Simulation summary

- TaGaO4 in I41md, #109: r2SCAN+U (remark: with a line 86% as strong at 495 cm⁻¹) strongest IR peak wavenumber 226 cm-1